First-principles data

delafossite cuprous aluminate (R3̄m)
functional: LDA
cell volume (hexagonal axes, 12 atoms): 115.4 Å³
volume per atom: 9.616 Å³

PaMo6S8 (R-3)
functional: r2SCAN
unit cell volume (hexagonal axes, 45 atoms): 816.3 Å³

Hf1 O6 Pb2 Zr1 (R3̄)
functional: MACE-MPA-0 (machine-learned potential)
cell volume V (hexagonal axes): 432.7 Å³
number of atoms in the cell: 30
volume per atom: 14.42 Å³

Ta3CN2 (Amm2)
functional: PBEsol
volume of the conventional unit cell: 137.8 Å³
number of atoms in the cell: 12

PbHgSSe (P4/mmm)
functional: PBEsol
conventional cell volume: 96.96 Å³
number of atoms in the cell: 4
volume per atom: 24.24 Å³

In6 O12 Te1 (R3̄)
functional: CHGNet 0.3.0 (machine-learned potential)
unit-cell volume (hexagonal axes): 729.2 Å³
number of atoms in the cell: 57

Al1 S1 Sb1 Si1 (P3m1)
functional: r2SCAN+rVV10
cell volume V (4 atoms): 102.2 Å³

Fr4ZrSe4 (I-42m)
functional: r2SCAN+rVV10
volume of the conventional unit cell (Z = 2): 790.6 Å³
volume per atom: 43.92 Å³

Pd8 Si1 Zn2 (Immm)
functional: r2SCAN
unit cell volume: 325.2 Å³
number of formula units Z: 2

Al1 As1 In1 P1 (R3m)
functional: GFN1-xTB (tight binding)
unit cell volume (hexagonal axes): 284.1 Å³
number of atoms in the cell: 12

β-sodium disulfide
functional: PBE
cell volume: 183.1 Å³
number of atoms in the cell: 8
volume per atom: 22.89 Å³

VMn2C2 (Cmcm)
functional: r2SCAN
volume of the unit cell (20 atoms): 193.4 Å³

Pt1 Re1 S3 Se1 (P3m1)
functional: PBE+D3(BJ)
conventional cell volume: 108.6 Å³
number of atoms in the cell: 6

Ag3Sb (P-6m2)
functional: PET-MAD-S 1.6 (machine-learned potential)
unit cell volume: 80.34 Å³
number of atoms in the cell: 4

YbYH3 (Fd-3m)
functional: r2SCAN
volume of the unit cell (80 atoms): 1127 Å³

Co3Ni4Rh (C2/m)
functional: r2SCAN
unit cell volume: 177.9 Å³
number of atoms in the cell: 16